Simulation summary

crystal	space group	system	theory	remark	result	observed
romarchite (SnO)	-	-	r2SCAN+rVV10	-	pressure shift rate of the highest-frequency vibrational mode 9.5 cm-1/GPa; Grüneisen constant of the highest-frequency vibration 0.66; minimum mode Grüneisen parameter for frequencies at or above 50 cm-1 -0.23; incompressibility 33 GPa	bulk modulus = 35 GPa
Pu<sub>2</sub>ThO<sub>6</sub>	P-3m1	-	r2SCAN	-	Pu spin moment magnitude (with SOC) 3.56 Bohr magnetons; total spin moment M<sub>spin</sub> with spin–orbit coupling (SOC) 7.69 μB per formula unit	-
MnTi<sub>2</sub>P<sub>3</sub>O<sub>12</sub>	R-3c	-	r2SCAN+U shifted to the HSE06 gap	-	long-wavelength refractive index 2.95; electronic dielectric constant 8.69; 589 nm refractive index 1.76; zero-frequency electronic birefringence Δn(0) 2.492; 589 nm birefringence 0.321; direct absorption edge (α = 1 μm⁻¹) 0.42 eV	-
ScBi<sub>2</sub>CaO<sub>6</sub>	R3	-	r2SCAN	-	average atomic basin volume of calcium from Bader analysis 11.8 Å3; average atomic basin volume of bismuth from Bader analysis 17.8 Å3; average atomic basin volume of scandium from Bader analysis 8.7 Å3; average atomic basin volume of oxygen from Bader analysis 14.8 Å3	-
Ti<sub>2</sub>SrO<sub>5</sub>	Cmcm	(100) slab, top layer Ti2SrO5, then Ti2SrO5	r2SCAN	-	surface energy σ 0.96 J/m2	-
Al<sub>3</sub>As<sub>2</sub>Sb	I-4m2	-	PBEsol	doubtful	static ε<sub>r</sub> 12.5	-
SnSb<sub>2</sub>Te<sub>4</sub>	R-3m	uniaxial [1-100] strain of -0.75%	HSE06	-	computed direct band gap 0.504 eV	-
RuEu<sub>2</sub>LiO<sub>6</sub>	P2<sub>1</sub>/c	-	r2SCAN	-	computed band gap 0.16 eV	-
AcBr3	P63/m	-	r2SCAN and r2SCAN+rVV10	-	electronic dielectric constant 3.76; vibrational part of the static dielectric constant 4.35; refractive index n 1.94; birefringence magnitude 0.068; below-bandgap Fresnel reflectance 0.102; electronic contribution to the polarizability 15.2 Å³ per formula unit	-
SnPtSe<sub>3</sub>	C2/m	+3.6% shear deformation between [100] and [010]	r2SCAN+rVV10	-	directionally averaged hole effective mass (harmonic mean) 0.881 mₑ; strain energy 0.655 meV/atom; shear stress 0.218 GPa	-
Cd<sub>2</sub>Ag<sub>2</sub>K<sub>2</sub>SeS<sub>3</sub>	P1	-	PBEsol	-	mean electronic dielectric constant ε<sub>∞</sub> 5.174; direction-averaged n(0) 2.275	-
Cs2CaTa6Cl18	R-3	-	r2SCAN	-	average electron effective mass 12.00 mₑ	-
PaCuTlS<sub>4</sub>	P2<sub>1</sub>/m	-	r2SCAN	-	width of the hyperbolic frequency range 0.54 eV; absorptive part ε<sub>2</sub> of the interband dielectric function averaged from 800 to 2500 nm 2.5	-
film of TiSi<sub>2</sub>(010) [Cmcm] on cubic Ca<sub>3</sub>BiN(100)	-	-	r2SCAN+rVV10	this method failed a lab check: work of separation	work of separation 1.84 J/m2	-
film of fcc Cu(110) on hexagonal AlN(11-20)	-	-	r2SCAN+rVV10	-	minimum distance across the interface d<sub>min</sub> 2.00 angstrom; dipole potential step across the interface 0.354 eV	-
BiAuAg	F-43m	-	r2SCAN	-	E<sub>f</sub> 0.02 eV per atom	-